Simulation summary

compound & symmetry & functional & remark & result \\
\hline
AgNi7 & R-3m & DFT (PBEsol) & - & conventional cell volume (hexagonal axes) 269.7 Å³; number of formula units Z 3 \\
LaNbO4 & P-4m2 & PET-MAD-S 1.6 (machine-learned potential) & - & unit-cell volume (Z = 1) 74.79 Å³ \\
YMg$_{14}$Cu & No. 38 & DFT (r2SCAN) & - & unit-cell volume 719.4 Å³; number of atoms in the cell 32 \\
Pd3ZnIn2 & P-3m1 & DFT (r2SCAN) & - & unit cell volume (6 atoms) 98.10 Å³ \\
W$_6$Mo & No. 69 & DFT (PBE) & - & unit cell volume (Z = 4) 452.9 Å³ \\
BaSrIr & No. 216 & r2SCAN+rVV10 & - & unit cell volume (Z = 4) 385.8 Å³ \\
Nb3TeBr4Cl3 & P3m1 & r2SCAN+rVV10 & - & unit-cell volume 288.2 Å³; number of atoms in the cell 11 \\
Hf$_2$Au & No. 139 & DFT-LDA & - & unit cell volume (6 atoms) 115.6 Å³; volume per atom 19.27 Å³ \\
ScAl3O6 & P-3m1 & rigid-ion Morse (force field) & - & cell volume V (Z = 1) 95.37 Å³ \\
Na$_2$PbCl$_4$ & No. 123 & r2SCAN+rVV10 & - & conventional cell volume (7 atoms) 184.6 Å³ \\
K$_2$CaSnO$_4$ & No. 12 & hybrid DFT (HSE06) & - & cell volume (Z = 2) 237.6 Å³ \\
zinc-blende InP & F-43m & DFT (r2SCAN) & - & volume of the unit cell (8 atoms) 206.1 Å³ \\
KMn$_2$O$_4$ & No. 6 & r2SCAN+U & - & unit cell volume (7 atoms) 94.92 Å³; volume per atom 13.56 Å³ \\
PtSSe & No. 12 & rVV10 & - & volume of the unit cell 495.5 Å³; number of atoms in the cell 24 \\
TiCoSi & No. 62 & DFT (PBEsol) & - & unit cell volume 151.6 Å³; number of atoms in the cell 12 \\
InGaN$_2$ & No. 156 & PET-OMAD-S (machine-learned potential) & - & conventional cell volume 107.5 Å³; number of formula units Z 2; volume per atom 13.43 Å³ \\
SrHfAu$_2$Ga$_2$ & No. 187 & DFT (r2SCAN) & - & unit-cell volume 128.5 Å³; number of formula units Z 1; volume per atom 21.41 Å³ \\
BeCu$_2$SnSe$_4$ & No. 40 & DFT (PBEsol) & doubtful: it relaxed to a cell whose proportions differ from the given one's by over 8% & cell volume V 679.0 Å³; number of formula units Z 4; volume per atom 21.22 Å³ \\
Cs12Ag6Bi5AuCl36 & C2/m & HSEsol & - & volume of the unit cell 3650 Å³; number of formula units Z 2 \\
Hf$_4$MoGe$_3$ & No. 140 & DFT (r2SCAN) & - & unit cell volume (Z = 4) 572.1 Å³ \\
Hf$_2$ZrN$_4$ & No. 63 & hybrid DFT (HSE06) & - & unit cell volume (28 atoms) 333.8 Å³; volume per atom 11.92 Å³ \\
SrNiPdSn & No. 187 & DFT (PBEsol) & - & unit-cell volume 178.3 Å³; number of formula units Z 2 \\
BiSb$_3$Se$_6$ & No. 31 & r2SCAN+rVV10 & - & cell volume 557.6 Å³; number of atoms in the cell 20 \\
ZrSi$_2$ & No. 11 & mBEEF & - & cell volume V 98.96 Å³; number of formula units Z 2; volume per atom 16.49 Å³ \\
Mo$_2$Co$_3$Rh$_3$ & No. 38 & DFT (r2SCAN) & - & unit-cell volume (Z = 2) 207.7 Å³ \\
La$_9$Ir$_2$Sn$_3$ & No. 164 & PET-OMat-S (machine-learned potential) & - & unit-cell volume 473.4 Å³; number of atoms in the cell 14; volume per atom 33.81 Å³ \\
C54 TiGe$_2$ & - & DFT (PBE) & - & unit cell volume (Z = 8) 392.3 Å³ \\
TmHfN$_2$ & No. 166 & DFT (r2SCAN) & - & unit cell volume (hexagonal axes, Z = 3) 149.3 Å³ \\
V$_4$Si$_4$O$_{13}$ & No. 2 & r2SCAN+U & - & unit cell volume 472.5 Å³; number of formula units Z 2 \\
Cu2VO4(OH) & P212121 & DFT (r2SCAN) & - & volume of the conventional unit cell (Z = 8) 773.3 Å³; volume per atom 10.74 Å³ \\
Zr2TiGa & P4/mmm & SevenNet-l3i5 (machine-learned potential) & - & unit cell volume (Z = 1) 77.87 Å³ \\
CuGaSnSe$_4$ & No. 82 & r2SCAN+rVV10 & - & volume of the unit cell (Z = 2) 343.6 Å³; volume per atom 24.54 Å³ \\